{"compound": "orthorhombic Sn₃HfO₈", "space_group": "Pmn2₁", "method": "r²SCAN", "B0 [GPa]": 212}
{"compound": "Ag4Zn", "space_group": "I4/m", "method": "r²SCAN", "B0 [GPa]": 105}